When orthorhombic CeNiSnH (space group Pnma, orthorhombic) is calculated with DFT (r2SCAN), the E_hull is 2 meV atom⁻¹, the cohesive energy of the solid is 4.17 eV atom⁻¹, the density of states at the Fermi level is 0.53 per eV per atom, the bare linear specific-heat coefficient γb is 5.00 mJ/(mol K²), the density is 7.86 g/cc and the SOC-corrected formation energy is -0.617 eV atom⁻¹.
We ran DFT (r2SCAN) on rhombohedral PdPt₂Ga₂ (space group R3̄m, rhombohedral) and found that its E_hull is 58 meV atom⁻¹, its cohesive energy of the solid is 4.84 eV atom⁻¹, its density of states at the Fermi level is 0.20 per eV per atom, its bare linear specific-heat coefficient γb is 2.35 mJ/(mol K²), its density is 14.15 g/cc and its SOC-corrected formation energy is -0.580 eV atom⁻¹.
When hexagonal Y₃NiGa₃Ge₂ (space group P6̄2m, hexagonal) is calculated with DFT (r2SCAN), the E_hull is 26 meV atom⁻¹, the cohesive energy of the solid is 4.48 eV atom⁻¹, the density of states at the Fermi level is 0.44 per eV per atom, the bare linear specific-heat coefficient γb is 9.36 mJ/(mol K²) and the density is 6.53 g/cc.
When orthorhombic SrMg₄Pt (space group Pmma, orthorhombic) is calculated with DFT (r2SCAN), the E_hull is 8 meV atom⁻¹, the cohesive energy of the solid is 2.83 eV atom⁻¹, the density of states at the Fermi level is 0.52 per eV per atom, the bare linear specific-heat coefficient γb is 7.32 mJ/(mol K²), the density is 4.25 g/cc and the SOC-corrected formation energy is -0.435 eV atom⁻¹.
We ran DFT (r2SCAN) on monoclinic Y₆Ge₂PSe₃ (space group C2/m, monoclinic) and found that its E_hull is 1 meV atom⁻¹, its cohesive energy of the solid is 5.40 eV atom⁻¹, its density of states at the Fermi level is 0.18 per eV per atom, its bare linear specific-heat coefficient γb is 4.9 mJ/(mol K²) and its density is 5.34 g/cc.
We ran r²SCAN+rVV10 on monoclinic Tl₂U₂ZrSe₆ (space group C2/m, monoclinic) and found that its E_hull is 36 meV atom⁻¹, its cohesive energy of the solid is 4.82 eV atom⁻¹, its density of states at the Fermi level is 0.07 per eV per atom, its bare linear specific-heat coefficient γb is 1.8 mJ/(mol K²), its density is 7.21 g/cc and its SOC-corrected formation energy is -1.245 eV atom⁻¹.
When hexagonal Ta₄InC₃ (space group P6₃/mmc, hexagonal) is calculated with DFT (r2SCAN), the E_hull is 12 meV atom⁻¹, the cohesive energy of the solid is 7.75 eV atom⁻¹, the density of states at the Fermi level is 0.33 per eV per atom, the bare linear specific-heat coefficient γb is 6.24 mJ/(mol K²), the density is 13.63 g/cc and the SOC-corrected formation energy is -0.612 eV atom⁻¹.
When monoclinic Ni₂HfTe₃ (space group P2₁/m, monoclinic) is calculated with r²SCAN+rVV10, the E_hull is 60 meV atom⁻¹, the cohesive energy of the solid is 4.55 eV atom⁻¹, the density of states at the Fermi level is 0.64 per eV per atom, the bare linear specific-heat coefficient γb is 9.06 mJ/(mol K²), the density is 7.90 g/cc and the SOC-corrected formation energy is -0.545 eV atom⁻¹.
When orthorhombic CmRhIr (space group Imma, orthorhombic) is calculated with DFT (r2SCAN), the E_hull is 0.0 meV atom⁻¹, the cohesive energy of the solid is 6.19 eV atom⁻¹, the density of states at the Fermi level is 0.49 per eV per atom, the bare linear specific-heat coefficient γb is 1.38 ×10⁻⁴ k_B/K per atom, the density is 16.62 g/cc and the total moment μ_tot is 6.97 μB per formula unit.
We ran DFT (r2SCAN) on tetragonal Y₂Ir₃GaSi₄ (space group P4̄m2, tetragonal) and found that its E_hull is 87 meV atom⁻¹, its cohesive energy of the solid is 6.06 eV atom⁻¹, its density of states at the Fermi level is 0.44 per eV per atom, its bare linear specific-heat coefficient γb is 10.4 mJ/(mol K²), its density is 9.23 g/cc and its SOC-corrected formation energy is -0.937 eV atom⁻¹.
When orthorhombic TaCrAl (space group Imma, orthorhombic) is calculated with DFT (r2SCAN), the E_hull is 57 meV atom⁻¹, the cohesive energy of the solid is 5.19 eV atom⁻¹, the density of states at the Fermi level is 0.59 per eV per atom, the bare linear specific-heat coefficient γb is 4.17 mJ/(mol K²), the density is 9.55 g/cc and the SOC-corrected formation energy is -0.181 eV atom⁻¹.
When monoclinic La₆GeSe₅ (space group C2/m, monoclinic) is calculated with r²SCAN+rVV10, the E_hull is 0.0 meV atom⁻¹, the cohesive energy of the solid is 5.69 eV atom⁻¹, the density of states at the Fermi level is 0.44 per eV per atom, the bare linear specific-heat coefficient γb is 12.5 mJ/(mol K²) and the density is 6.29 g/cc.
We ran DFT (r2SCAN) on orthorhombic Co₂ZnGe₂ (space group Pmmn, orthorhombic) and found that its E_hull is 69 meV atom⁻¹, its cohesive energy of the solid is 3.76 eV atom⁻¹, its density of states at the Fermi level is 0.49 per eV per atom, its bare linear specific-heat coefficient γb is 5.70 mJ/(mol K²) and its density is 8.18 g/cc.
We ran DFT (r2SCAN) on tetragonal SrCa₃Ag₄ (space group P4/mmm, tetragonal) and found that its E_hull is 45 meV atom⁻¹, its cohesive energy of the solid is 2.70 eV atom⁻¹, its density of states at the Fermi level is 0.78 per eV per atom, its bare linear specific-heat coefficient γb is 14.72 mJ/(mol K²) and its density is 5.07 g/cc.
When orthorhombic Hf₂PdPt₃ (space group Pmc2₁, orthorhombic) is calculated with DFT (r2SCAN), the E_hull is 51 meV atom⁻¹, the cohesive energy of the solid is 6.72 eV atom⁻¹, the density of states at the Fermi level is 0.30 per eV per atom, the bare linear specific-heat coefficient γb is 4.20 mJ/(mol K²), the density is 17.27 g/cc and the SOC-corrected formation energy is -1.060 eV atom⁻¹.
We ran DFT (r2SCAN) on NiP4 (space group C2/m) and found that its E_hull is 88 meV atom⁻¹, its cohesive energy of the solid is 3.82 eV atom⁻¹, its density of states at the Fermi level is 0.52 per eV per atom, its bare linear specific-heat coefficient γb is 6.10 mJ/(mol K²) and its density is 3.91 g/cc.
When tetragonal BaPtAgSb₂ (space group P4/nmm, tetragonal) is calculated with r²SCAN+rVV10, the E_hull is 0.0 meV atom⁻¹, the cohesive energy of the solid is 4.22 eV atom⁻¹, the density of states at the Fermi level is 0.29 per eV per atom, the bare linear specific-heat coefficient γb is 3.40 mJ/(mol K²), the density is 9.00 g/cc and the SOC-corrected formation energy is -0.793 eV atom⁻¹.
When Y2Pd2Pt4B (space group I4/mmm) is calculated with DFT (r2SCAN), the E_hull is 0.0 meV atom⁻¹, the cohesive energy of the solid is 6.06 eV atom⁻¹, the density of states at the Fermi level is 0.45 per eV per atom, the bare linear specific-heat coefficient γb is 9.54 mJ/(mol K²), the density is 13.41 g/cc and the SOC-corrected formation energy is -0.992 eV atom⁻¹.
We ran DFT (r2SCAN) on rhombohedral Sc₄Ni₂PdCu (space group R3̄m, rhombohedral) and found that its E_hull is 9 meV atom⁻¹, its cohesive energy of the solid is 4.70 eV atom⁻¹, its density of states at the Fermi level is 0.60 per eV per atom, its bare linear specific-heat coefficient γb is 11.28 mJ/(mol K²) and its density is 5.87 g/cc.
When orthorhombic In₅P₃Te₃ (space group Pmm2, orthorhombic) is calculated with r²SCAN+rVV10, the E_hull is 17 meV atom⁻¹, the cohesive energy of the solid is 3.22 eV atom⁻¹, the density of states at the Fermi level is 0.005 per eV per atom, the bare linear specific-heat coefficient γb is 0.13 mJ/(mol K²), the density is 5.31 g/cc and the SOC-corrected formation energy is -0.365 eV atom⁻¹.
We ran DFT (r2SCAN) on LaAlSi2 (space group Pnma) and found that its E_hull is 80 meV atom⁻¹, its cohesive energy of the solid is 4.70 eV atom⁻¹, its density of states at the Fermi level is 0.43 per eV per atom, its bare linear specific-heat coefficient γb is 4.04 mJ/(mol K²) and its density is 4.52 g/cc.
When Ba2PdPt4In3 (space group P-4m2) is calculated with DFT (r2SCAN), the E_hull is 88 meV atom⁻¹, the cohesive energy of the solid is 4.50 eV atom⁻¹, the density of states at the Fermi level is 0.46 per eV per atom, the bare linear specific-heat coefficient γb is 10.8 mJ/(mol K²), the density is 10.61 g/cc and the SOC-corrected formation energy is -0.654 eV atom⁻¹.
When CoPt2Zn (space group I4/mmm) is calculated with DFT (r2SCAN), the E_hull is 27 meV atom⁻¹, the cohesive energy of the solid is 4.75 eV atom⁻¹, the density of states at the Fermi level is 0.39 per eV per atom, the bare linear specific-heat coefficient γb is 3.68 mJ/(mol K²), the density is 15.42 g/cc and the SOC-corrected formation energy is -0.333 eV atom⁻¹.
We ran DFT (r2SCAN) on orthorhombic Mo₂RhB₂ (space group Immm, orthorhombic) and found that its E_hull is 32 meV atom⁻¹, its cohesive energy of the solid is 6.25 eV atom⁻¹, its density of states at the Fermi level is 0.40 per eV per atom, its bare linear specific-heat coefficient γb is 4.65 mJ/(mol K²) and its density is 9.46 g/cc.
We ran r²SCAN+rVV10 on hexagonal TiNb₃Te₆ (space group P6₃22, hexagonal) and found that its E_hull is 4 meV atom⁻¹, its cohesive energy of the solid is 4.67 eV atom⁻¹, its density of states at the Fermi level is 0.27 per eV per atom, its bare linear specific-heat coefficient γb is 6.4 mJ/(mol K²), its density is 7.21 g/cc and its SOC-corrected formation energy is -0.634 eV atom⁻¹.
We ran DFT (r2SCAN) on orthorhombic Sc₇Cu₂Se₂ (space group Imm2, orthorhombic) and found that its E_hull is 7 meV atom⁻¹, its cohesive energy of the solid is 4.50 eV atom⁻¹, its density of states at the Fermi level is 0.70 per eV per atom, its bare linear specific-heat coefficient γb is 18.1 mJ/(mol K²) and its density is 4.47 g/cc.
When rhombohedral CaTi₄S₈ (space group R3̄m, rhombohedral) is calculated with DFT (r2SCAN), the E_hull is 56 meV atom⁻¹, the cohesive energy of the solid is 5.07 eV atom⁻¹, the density of states at the Fermi level is 0.36 per eV per atom, the bare linear specific-heat coefficient γb is 11.0 mJ/(mol K²) and the density is 3.09 g/cc.
When CoNiZnAl (space group F-43m) is calculated with DFT (r2SCAN), the E_hull is 29 meV atom⁻¹, the cohesive energy of the solid is 3.98 eV atom⁻¹, the density of states at the Fermi level is 0.26 per eV per atom, the bare linear specific-heat coefficient γb is 2.48 mJ/(mol K²) and the density is 7.47 g/cc.
When orthorhombic La₂Mg₄RuIr (space group Amm2, orthorhombic) is calculated with DFT (r2SCAN), the E_hull is 23 meV atom⁻¹, the cohesive energy of the solid is 3.85 eV atom⁻¹, the density of states at the Fermi level is 0.76 per eV per atom, the bare linear specific-heat coefficient γb is 14.24 mJ/(mol K²), the density is 6.00 g/cc and the SOC-corrected formation energy is -0.327 eV atom⁻¹.
We ran DFT (r2SCAN) on Cu6Ag (space group I4/mmm) and found that its E_hull is 54 meV atom⁻¹, its cohesive energy of the solid is 3.69 eV atom⁻¹, its density of states at the Fermi level is 0.28 per eV per atom, its bare linear specific-heat coefficient γb is 4.62 mJ/(mol K²) and its density is 9.42 g/cc.
When trigonal Zr₈Sn₂C₃N₃ (space group P3̄m1, trigonal) is calculated with DFT (r2SCAN), the E_hull is 44 meV atom⁻¹, the cohesive energy of the solid is 6.85 eV atom⁻¹, the density of states at the Fermi level is 0.28 per eV per atom, the bare linear specific-heat coefficient γb is 10.4 mJ/(mol K²), the density is 7.19 g/cc and the SOC-corrected formation energy is -1.268 eV atom⁻¹.
When tetragonal Pd₇AgAs₂ (space group I4/mmm, tetragonal) is calculated with DFT (r2SCAN), the E_hull is 30 meV atom⁻¹, the cohesive energy of the solid is 4.01 eV atom⁻¹, the density of states at the Fermi level is 0.45 per eV per atom, the bare linear specific-heat coefficient γb is 10.6 mJ/(mol K²) and the density is 10.27 g/cc.